Crystal; Space group; Theory; Result
tetragonal FeLa2Sb4; P-4m2; r²SCAN; "density 6.81 g/cm³; energy above competing phases 61 meV/atom; cohesive energy 4.07 eV/atom; states at Fermi level 0.63 per eV per atom"
matlockite-type BiOI; -; r²SCAN+rVV10; "lowest optical vibration at Γ 46 cm⁻¹; highest vibration at Γ, with the longitudinal shift 497 cm⁻¹; mean frequency of the polar vibrations 51 cm⁻¹"